DFT results

We ran r2SCAN+rVV10 on a sheet of YHBrI (P-3m1) (1 layer) and found that its cleavage energy is 0.2 J m-2.

When a free-standing 2D crystal of UB2O6 (C2/c, monoclinic) (thickness of 2 layers) is calculated with MACE-MPA-0+D3(BJ) (machine-learned potential), the cleavage energy is 0.4 J m-2.

When a free-standing 2D crystal of SbSe2 (P-3m1, trigonal) (thickness of 2 layers) is calculated with rVV10, the cleavage energy is 0.5 J m-2.

We ran r2SCAN+D4+SOC on a free-standing 2D crystal of InBi2Se4 (R-3m, rhombohedral) (layer count 1) and found that its cleavage energy is 0.3 J m-2.

We ran HSE06+D3 on a free-standing 2D crystal of CaHI (P4/nmm, tetragonal) (thickness of 2 layers) and found that its cleavage energy is 0.2 J m-2.

We ran LDA on a sheet of CaSb2O4 (C2/m) (2 layers) and found that its cleavage energy is 0.2 J m-2.

When a free-standing 2D crystal of TiS2 (P6_3mc, hexagonal) (thickness of 2 layers) is calculated with rVV10, the cleavage energy is 0.4 J m-2.

We ran r2SCAN+D3(BJ) on a sheet of CaOBr (C2/m) (1 layer) and found that its cleavage energy is 0.2 J m-2.

When a free-standing 2D crystal of Hf2ZrSn2S10 (Cm, monoclinic) (layer count 1) is calculated with r2SCAN+rVV10, the cleavage energy is 0.3 J m-2.

When a sheet of MgPSe3 (R-3) (3 layers) is calculated with r2SCAN+D3(BJ), the cleavage energy is 0.3 J m-2.

When a sheet of 2H-TaS2 (P63/mmc) (4 layers) is calculated with rev-vdW-DF2, the cleavage energy is 0.4 J m-2.

We ran r2SCAN+rVV10 on a sheet of BaPb2C2O6F2 (R-3m) (3 layers) and found that its cleavage energy is 0.5 J m-2.